First-principles data

r2SCAN run on Zr2Cu (I4/mmm) finished: energy below which phonons contribute half of the electrical resistivity at 77 K = 8.0 meV